Computed values

| formula | symmetry | functional | cell volume [Å³] | number of formula units Z |
|---|---|---|---|---|
| FH3Pb | Pnma | HSE06+D3 | 328.3 | 4 |